Simulation summary

According to r²SCAN+U+rVV10, Co2Sb2O5 in P21/c has a largest atomic moment of 2.53 μB, a magnetisation of 0.00 T and a lead of parallel spins over the best other order of -28 meV per magnetic atom. At the r²SCAN+rVV10 with HSE06 band edges level, P42/mnm ZnF2(100) on I41/amd NbBO4(110) shows a valence offset (film less substrate) of -1.57 eV and a conduction offset (film less substrate) of 0.283 eV. According to r²SCAN+rVV10, C12H10ClIN2 in P-1 has a field gradient Vzz (I) of -3.11 ×10²¹ V/m², a field gradient's asymmetry (I) of 0.46, a quadrupole coupling size (I) of 51.8 MHz, a highest NQR line (I) of 15.0 MHz, a field gradient Vzz (Cl) of 34.5 ×10²¹ V/m² and a field gradient's asymmetry (Cl) of 0.12. According to r²SCAN+rVV10, Cs2Y2PuS6 in C2/m has an electron density of states mass of 16 m_e, an effective density of conduction states at 300 K of 1.6e+21 per cm³, a distance to the next conduction band of its spin of 0.19 eV, a hole mass of 2.4 m_e, a hole density of states mass of 2.5 m_e and an effective density of valence states at 300 K of 1e+20 per cm³. According to r2SCAN meta-GGA, Rh6Sn4B in P63/mmc has an elastic constant (C11) of 287 GPa, an elastic constant (C12) of 117 GPa, an elastic constant (C13) of 95.0 GPa, an elastic constant (C33) of 279 GPa and an elastic constant (C44) of 61.5 GPa. At the r²SCAN shifted to the HSE06 gap level, K2WO2F4 in C2/m shows a refractive index at 589 nm (at 31° from c) of 1.58, a refractive index at 589 nm (along b) of 1.59 and a refractive index at 589 nm (at 32° from a) of 1.97. At the GGA-PBEsol level, RuCoNiAl3 in P4mm (-2% biaxial strain in the (001) plane) shows a calculated band gap of 0.00 eV. According to r2SCAN meta-GGA, SrSc2MgAu4 in R-3m has a shear modulus of 25.7 GPa, a Young's modulus of 67.4 GPa, a Poisson ratio of 0.31, a density of 9.39 g/cm³, a hydrostatic bulk modulus of 56.2 GPa and a universal anisotropy index of 1.1.